Computed values

Within r2SCAN, α-Sn (space group Fd-3m) is found to have an energy relative to the β-tin structure of -121.8 meV/atom.